Simulation summary

Crystal  Symmetry  Functional  Result
hexagonal Cu1 In3 La3 Pd2  P-62m  r2SCAN  temperature coefficient of resistance (TCR) at 300 K 0.34 % per K; ρ(77 K) 10 uOhm cm; resistivity of a 8 nm nanowire along the most favorable of the three axes at 300 K 32 uOhm cm; current-weighted electron mean free path at 300 K 4.6 nm; Drude relaxation time at 300 K 9.0 fs; electronic thermal conductivity κ_e at 300 K estimated using the Wiedemann-Franz law 15 W/mK
alpha-PdBi2  -  r2SCAN  temperature coefficient of resistance (TCR) at 300 K 0.34 % per K; ρ(77 K) 6.7 uOhm cm; resistivity of a 8 nm nanowire along the most favorable of the three axes at 300 K 41 uOhm cm; current-weighted electron mean free path at 300 K 6.3 nm; Drude relaxation time at 300 K 7.2 fs; electronic thermal conductivity κ_e at 300 K estimated using the Wiedemann-Franz law 25 W/mK
La2Pd2In  P4/mbm  r2SCAN  temperature coefficient of resistance (TCR) at 300 K 0.34 % per K; ρ(77 K) 13 uOhm cm; resistivity of a 8 nm nanowire along the most favorable of the three axes at 300 K 69 uOhm cm; current-weighted electron mean free path at 300 K 3.7 nm; Drude relaxation time at 300 K 7.0 fs; electronic thermal conductivity κ_e at 300 K estimated using the Wiedemann-Franz law 13 W/mK
La6Mg23As  Fm-3m  r2SCAN  temperature coefficient of resistance (TCR) at 300 K 0.36 % per K; ρ(77 K) 19 uOhm cm; current-weighted electron mean free path at 300 K 4.0 nm; Drude relaxation time at 300 K 9.7 fs; electronic thermal conductivity κ_e at 300 K estimated using the Wiedemann-Franz law 6.6 W/mK; plasma frequency 2.1 eV
cubic In1 Ir1 Li2  F-43m  PBEsol + SOC  temperature coefficient of resistance (TCR) at 300 K 0.37 % per K; ρ(77 K) 1.7 uOhm cm; resistivity of a 8 nm nanowire along the most favorable of the three axes at 300 K 26 uOhm cm; current-weighted electron mean free path at 300 K 13 nm; Drude relaxation time at 300 K 16 fs; electronic thermal conductivity κ_e at 300 K estimated using the Wiedemann-Franz law 79 W/mK
orthorhombic Ir2 Mg1 Rh1  Imm2  PBEsol + SOC  temperature coefficient of resistance (TCR) at 300 K 0.36 % per K; ρ(77 K) 1.9 uOhm cm; resistivity of a 8 nm nanowire along the most favorable of the three axes at 300 K 12 uOhm cm; current-weighted electron mean free path at 300 K 9.1 nm; Drude relaxation time at 300 K 15 fs; electronic thermal conductivity κ_e at 300 K estimated using the Wiedemann-Franz law 59 W/mK
B20 PdGa  -  r2SCAN  temperature coefficient of resistance (TCR) at 300 K 0.35 % per K; ρ(77 K) 2.6 uOhm cm; resistivity of a 8 nm nanowire along the most favorable of the three axes at 300 K 34 uOhm cm; current-weighted electron mean free path at 300 K 12 nm; Drude relaxation time at 300 K 15 fs; electronic thermal conductivity κ_e at 300 K estimated using the Wiedemann-Franz law 50 W/mK
AlB2-type NbB2  P6/mmm  r2SCAN  temperature coefficient of resistance (TCR) at 300 K 0.44 % per K; ρ(77 K) 0.94 uOhm cm; resistivity of a 8 nm nanowire along the most favorable of the three axes at 300 K 17 uOhm cm; current-weighted electron mean free path at 300 K 6.7 nm; Drude relaxation time at 300 K 6.6 fs; electronic thermal conductivity κ_e at 300 K estimated using the Wiedemann-Franz law 74 W/mK